Calculated properties

crystal	symmetry	functional	remark	total magnetic moment per formula unit [μB]
Ca2VO4	Fd-3m	HSE06	the magnetic order is undecided	0.00